r2SCAN predicts that FeNi4Rh [P6/mmm] has an electric field gradient V$_{zz}$ at Rh of -0.34 ×10²¹ V/m² and a η$_{Q}$(Rh) of 0.00.
r2SCAN predicts that CaAgGe$_{2}$O$_{6}$ [C2/c, #15] has an electric field gradient V$_{zz}$ at Ge of -7.65 ×10²¹ V/m², a η$_{Q}$(Ge) of 0.17, a magnitude of e²qQ/h at the Ge site of 36.2 MHz and a position of the highest-frequency peak in the germanium NQR spectrum of 6.02 MHz.
r2SCAN gives Sc2Cu2Sn [Cmmm] an electric field gradient V$_{zz}$ at Sc of -0.98 ×10²¹ V/m², a η$_{Q}$(Sc) of 0.44, a magnitude of e²qQ/h at the Sc site of 5.23 MHz, a position of the highest-frequency peak in the scandium NQR spectrum of 1.10 MHz, an electric field gradient V$_{zz}$ at Cu of 6.32 ×10²¹ V/m² and a η$_{Q}$(Cu) of 0.82.
r2SCAN+U gives CdMn$_{2}$TiO$_{6}$ [R3, #146] an electric field gradient V$_{zz}$ at Cd of 7.15 ×10²¹ V/m², a η$_{Q}$(Cd) of 0.00, an electric field gradient V$_{zz}$ at Ti of 2.93 ×10²¹ V/m², a η$_{Q}$(Ti) of 0.00, a magnitude of e²qQ/h at the Ti site of 17.5 MHz and a position of the highest-frequency peak in the titanium NQR spectrum of 3.76 MHz.
r2SCAN gives NbVB$_{4}$ [P6/mmm, #191] an electric field gradient V$_{zz}$ at Nb of 5.25 ×10²¹ V/m², a η$_{Q}$(Nb) of 0.00, a magnitude of e²qQ/h at the Nb site of 40.6 MHz, a position of the highest-frequency peak in the niobium NQR spectrum of 6.77 MHz, an electric field gradient V$_{zz}$ at V of 1.39 ×10²¹ V/m² and a η$_{Q}$(V) of 0.00.
r2SCAN predicts that Mg$_{4}$RhAg$_{3}$ [P4/mmm, #123] has an electric field gradient V$_{zz}$ at Rh of 2.59 ×10²¹ V/m² and a η$_{Q}$(Rh) of 0.00.
r2SCAN+rVV10 predicts that NaTl$_{2}$SbCl$_{6}$ [P2$_{1}$/c, #14] has an electric field gradient V$_{zz}$ at Sb of -0.69 ×10²¹ V/m², a η$_{Q}$(Sb) of 0.62, a magnitude of e²qQ/h at the Sb site of 9.07 MHz and a position of the highest-frequency peak in the antimony NQR spectrum of 2.56 MHz.
r2SCAN predicts that ScTi$_{2}$ [Cmcm, #63] has an electric field gradient V$_{zz}$ at Sc of -3.00 ×10²¹ V/m², a η$_{Q}$(Sc) of 0.37, a magnitude of e²qQ/h at the Sc site of 15.9 MHz, a position of the highest-frequency peak in the scandium NQR spectrum of 3.37 MHz, an electric field gradient V$_{zz}$ at Ti of -0.80 ×10²¹ V/m² and a η$_{Q}$(Ti) of 0.54.
r2SCAN predicts that Mg4NiPd3 [R-3m] has an electric field gradient V$_{zz}$ at Ni of 0.27 ×10²¹ V/m², a η$_{Q}$(Ni) of 0.00, a magnitude of e²qQ/h at the Ni site of 1.06 MHz and a position of the highest-frequency peak in the nickel NQR spectrum of 0.530 MHz.
r2SCAN predicts that CoNiCuGe$_{2}$ [Pmma, #51] has an electric field gradient V$_{zz}$ at Co of -1.21 ×10²¹ V/m², a η$_{Q}$(Co) of 0.31, a magnitude of e²qQ/h at the Co site of 12.3 MHz, a position of the highest-frequency peak in the cobalt NQR spectrum of 2.61 MHz, an electric field gradient V$_{zz}$ at Ni of -1.01 ×10²¹ V/m² and a η$_{Q}$(Ni) of 0.86.
r2SCAN+rVV10 predicts that InBi$_{2}$ [I4/mmm, #139] has an electric field gradient V$_{zz}$ at In of 1.15 ×10²¹ V/m², a η$_{Q}$(In) of 0.00, a magnitude of e²qQ/h at the In site of 21.6 MHz, a position of the highest-frequency peak in the indium NQR spectrum of 3.59 MHz, an electric field gradient V$_{zz}$ at Bi of 17.5 ×10²¹ V/m² and a η$_{Q}$(Bi) of 0.00.
r2SCAN+U+rVV10 gives CsMnFeCl6 [P312] an electric field gradient V$_{zz}$ at Cs of -7.83 ×10²¹ V/m², a η$_{Q}$(Cs) of 0.00, a magnitude of e²qQ/h at the Cs site of 0.649 MHz, a position of the highest-frequency peak in the cesium NQR spectrum of 0.139 MHz, an electric field gradient V$_{zz}$ at Mn of 0.57 ×10²¹ V/m² and a η$_{Q}$(Mn) of 0.00.
r2SCAN gives V6CoRh5 [Immm] an electric field gradient V$_{zz}$ at Co of 1.30 ×10²¹ V/m², a η$_{Q}$(Co) of 0.26, a magnitude of e²qQ/h at the Co site of 13.2 MHz and a position of the highest-frequency peak in the cobalt NQR spectrum of 2.81 MHz.
r2SCAN+rVV10 gives CsCrSe$_{3}$ [P$\bar{1}$, #2] an electric field gradient V$_{zz}$ at Cs of 5.67 ×10²¹ V/m², a η$_{Q}$(Cs) of 0.21, a magnitude of e²qQ/h at the Cs site of 0.471 MHz, a position of the highest-frequency peak in the cesium NQR spectrum of 0.100 MHz, an electric field gradient V$_{zz}$ at Cr of -6.94 ×10²¹ V/m² and a η$_{Q}$(Cr) of 0.42.
r2SCAN gives SrP$_{3}$ [C2/m, #12] an electric field gradient V$_{zz}$ at Sr of 3.82 ×10²¹ V/m², a η$_{Q}$(Sr) of 0.85, a magnitude of e²qQ/h at the Sr site of 28.2 MHz and a position of the highest-frequency peak in the strontium NQR spectrum of 4.40 MHz.
r2SCAN+rVV10 predicts that TlBr3 [C2/m] has an electric field gradient V$_{zz}$ at Tl of 0.77 ×10²¹ V/m² and a η$_{Q}$(Tl) of 0.68.
r2SCAN predicts that BaPdTeO$_{6}$ [P312, #149] has an electric field gradient V$_{zz}$ at Ba of -16.8 ×10²¹ V/m², a η$_{Q}$(Ba) of 0.00, a magnitude of e²qQ/h at the Ba site of 95.7 MHz, a position of the highest-frequency peak in the barium NQR spectrum of 47.8 MHz, an electric field gradient V$_{zz}$ at Te of 4.98 ×10²¹ V/m² and a η$_{Q}$(Te) of 0.00.
r2SCAN gives Mg$_{2}$Ni$_{2}$Al [Immm, #71] an electric field gradient V$_{zz}$ at Mg of -1.13 ×10²¹ V/m², a η$_{Q}$(Mg) of 0.53, a magnitude of e²qQ/h at the Mg site of 5.43 MHz, a position of the highest-frequency peak in the magnesium NQR spectrum of 1.55 MHz, an electric field gradient V$_{zz}$ at Ni of -3.55 ×10²¹ V/m² and a η$_{Q}$(Ni) of 0.61.
r2SCAN+rVV10 predicts that CH3NH3SnI3 [Pm] has an electric field gradient V$_{zz}$ at C of 4.54 ×10²¹ V/m² and a η$_{Q}$(C) of 0.01.
r2SCAN+rVV10 gives Cs$_{2}$TlBi$_{2}$ [C2/c, #15] an electric field gradient V$_{zz}$ at Bi of -99.4 ×10²¹ V/m², a η$_{Q}$(Bi) of 0.44, a magnitude of e²qQ/h at the Bi site of 1014 MHz and a position of the highest-frequency peak in the bismuth NQR spectrum of 166 MHz.
r2SCAN+rVV10 predicts that BaCaHgSb$_{2}$ [Cmc2$_{1}$, #36] has an electric field gradient V$_{zz}$ at Ba of 2.73 ×10²¹ V/m², a η$_{Q}$(Ba) of 0.49, a magnitude of e²qQ/h at the Ba site of 15.6 MHz, a position of the highest-frequency peak in the barium NQR spectrum of 8.10 MHz, an electric field gradient V$_{zz}$ at Ca of 1.20 ×10²¹ V/m² and a η$_{Q}$(Ca) of 0.22.
r2SCAN gives TiTa2Ir9 [P4/mmm] an electric field gradient V$_{zz}$ at Ti of 0.31 ×10²¹ V/m², a η$_{Q}$(Ti) of 0.00, a magnitude of e²qQ/h at the Ti site of 1.88 MHz, a position of the highest-frequency peak in the titanium NQR spectrum of 0.402 MHz and a η$_{Q}$(Ta) of 0.00.
r2SCAN+rVV10 gives MnPt$_{3}$Se$_{8}$ [R$\bar{3}$m, #166] an electric field gradient V$_{zz}$ at Mn of 1.36 ×10²¹ V/m², a η$_{Q}$(Mn) of 0.01, a magnitude of e²qQ/h at the Mn site of 10.8 MHz and a position of the highest-frequency peak in the manganese NQR spectrum of 3.25 MHz.
r2SCAN+U gives LuUF$_{6}$ [Fm$\bar{3}$m, #225] an electric field gradient V$_{zz}$ at Lu of 0.00 ×10²¹ V/m², an electric field gradient V$_{zz}$ at U of 0.00 ×10²¹ V/m², an electric field gradient V$_{zz}$ at F of 3.99 ×10²¹ V/m² and a η$_{Q}$(F) of 0.00.